r²SCAN with spin–orbit coupling gives HfMg3N6Ti2 [C2/m, #12] (remark: The undoped crystal's own electrons and holes change the coefficient by 10 μV/K or more up to 10¹⁹ per cm³ at 900 K, and the second set's often at heavier doping and lower temperature too. Those values hang on the gap, and on giving electrons and holes the same relaxation time. r2SCAN usually makes a gap too narrow. HSE06 gives these bands a gap of 1.49 eV) a ni(600 K) of 2.3e+16 cm⁻³ and a ni(900 K) of 7.8e+17 cm⁻³.
r²SCAN+U predicts that CoIrO6Pt [P-31c, #163] (calculated at 600 K) has a third- to second-order force ratio F3/F2 in percent at classical thermal displacements of 20, a 4ph percentage of the scattering rate of heat-carrying modes of 10 and a percentage contribution of tunneling to thermal conductivity of 8.
r²SCAN+rVV10 gives LaSe4SiTl [P21/m, #11] an E_above_hull of 0.0 meV atom⁻¹, an E_coh per atom of 4.40 eV per atom, a mass density of 5.79 g/cm^3 and a formation energy with SOC of -1.201 eV per atom.
r²SCAN with HSE06 band edges gives a Cl-on-O substitution in YAG (Al5O12Y3) (remark: further charges may be stable) a number of unpaired electrons per defect of charge +1 of 0.00 and a number of unpaired electrons per defect of charge 0 of 1.
PBEsol predicts that a La-on-Ta substitution in rhombohedral Ba2BiO6Ta (sublattice concentration 1/4) (remark: doubtful: the moment doesn't fit the electron count, so bands are partly filled on this k-mesh) has a net spin magnetization integrated over the cell of 1.407 Bohr magnetons and a largest local spin magnetic moment μ_spin of 0.132 Bohr magnetons.
PBEsol gives Mg2N4SiSn [I-42m, #121] a median of the optical transition energies of 6.768 eV.
r2SCAN gives AgCsF6In [Imma, #74] a me* along a of 0.91 m₀ and an effective electron mass in the b direction of 34 m₀.
HSE06 predicts that low-temperature monoclinic BaBiO3 [P21/c, #14] has a computed lowest direct bandgap of 2.07 eV, a mass density of 7.97 g/cm^3 and an energy relative to the most stable decomposition products of -15 meV atom⁻¹. In the lab, BaBiO3 (orthorhombic) shows a density of 7.88 g/cm³.
r2SCAN gives Ho6WO12 [R-3] a principal component of the electric field gradient at the tungsten site of 16.3 ×10²¹ V/m² and a W quadrupolar asymmetry parameter ηQ of 0.00.
r2SCAN gives Ba2BrClMgS2 [I4mm, #107] a direction-averaged hole mass mh (harmonic mean) of 0.821 m₀, a highest Γ-point phonon frequency of the simulation cell of 363.4 cm-1 and a Ba2MgS2Br2–Ba2MgS2Cl2 mixing energy (I4/mmm endmembers as reference) of 1.444 meV atom⁻¹.
r²SCAN with spin–orbit coupling predicts that electrons in CdZnTe2 [P-4m2] has a thermoelectric power (TEP) at 600 K with doping of 1e+18 per cubic centimetre of -298 μV/K, a thermoelectric power (TEP) at 600 K with doping of 1e+19 per cubic centimetre of -128 μV/K and a thermoelectric power (TEP) at 600 K with doping of 1e+20 per cubic centimetre of -52 μV/K.
PBEsol gives O6Sb2SnSr [R3, #146] a one-third of the trace of the high-frequency dielectric tensor of 4.321, a directionally averaged long-wavelength refractive index of 2.079 and a birefringence Δn (ne − no) of -0.072.
r²SCAN+U+rVV10 predicts that Rb3CrCl6 [R-3c] (remark: without LO-TO splitting) has a highest Γ-point phonon frequency of 313 cm-1.
r²SCAN+rVV10 gives the rhombohedral PdCoO2(0001)/tetragonal cadmium diarsenide (110) interface a d_min (film–substrate) of 2.32 Å and an interface dipole potential step ΔV of 0.89 eV.
r²SCAN with spin–orbit coupling predicts that conduction-band electrons in AgO5TiV [C2/c, #15] has a thermoelectric power (TEP) at 600 K with doping of 1e+18 per cubic centimetre of -646 μV/K, a thermoelectric power (TEP) at 600 K with doping of 1e+19 per cubic centimetre of -449 μV/K, a thermoelectric power (TEP) at 600 K with doping of 1e+20 per cubic centimetre of -261 μV/K and a thermoelectric power (TEP) at 600 K with doping of 1e+21 per cubic centimetre of -108 μV/K.
r2SCAN predicts that AlFe3 [Immm, #71] has a first-neighbor distance r(Fe–Fe) of 2.44 Å and a Fe–Al nearest-neighbor distance of 2.53 Å.
r2SCAN gives CuC2N8·H2O [C2/c, #15] a principal component of the electric field gradient at the oxygen site of -13.5 ×10²¹ V/m², an O quadrupolar asymmetry parameter ηQ of 0.84, an O quadrupolar coupling constant CQ (absolute value) of 8.38 MHz, a frequency of the uppermost O NQR line of 2.28 MHz, a principal component of the electric field gradient at the hydrogen site of 3.91 ×10²¹ V/m² and a H quadrupolar asymmetry parameter ηQ of 0.10.
r2SCAN gives AuCu2Ga [Pmmn, #59] a bulk modulus B0 of 145 GPa.
r2SCAN gives the (0001) surface of Sr2CaAg2Al7 [R-3m] (ending in Sr over 3 Al) a work function Φ of 1.77 eV.
rev-vdW-DF2 predicts that a two-dimensional (2D) nanosheet of HfPtSe3Te [C2/m, #12] (number of layers: 2) has a cleavage energy Ecl of 0.37 J/m².
r²SCAN+rVV10 predicts that BaCaAs2 [P-6m2] (at 600 K) has an upper cut-off frequency enclosing 50% of the integrated spectral thermal conductivity κ(ω) for 100 nm grains of 59 cm-1 and an upper cut-off frequency enclosing 90% of the integrated spectral thermal conductivity κ(ω) for 100 nm grains of 98 cm-1.
HSE06+D3 gives BaTe2Tl2 [R-3m, #166] a heat of formation of -0.93 eV per atom.
r2SCAN gives ScV2 [I4/mmm, #139] a cell volume per atom of 17.4 A^3/atom.
r2SCAN predicts that InP2Pd8 [C2/m, #12] (remark: metallic, and in good metals electrons carry most of the heat) has a K/G of 4.36, a P-wave velocity VP of 4.59 km/s, a S-wave velocity VS of 1.92 km/s, an average sound speed v_avg of 2.18 km/s, a Debye temperature θD of 261 K and a theoretical minimum κL of 0.76 W/(m K).